Task: estimate the r2SCAN result for Y2MgSnO6 (space group R3).
Answer: square of the largest thickness-shear coupling factor k 5.2 %, maximum e31,f 0.54 C/m² and maximum energy harvesting figure of merit 2.4 GPa

Task: estimate the r²SCAN+rVV10 and r²SCAN result for Mo2Se3S (space group P3m1).
Answer: square of the largest thickness-shear coupling factor k 0.3 %, maximum e31,f 0.02 C/m² and maximum energy harvesting figure of merit 0 GPa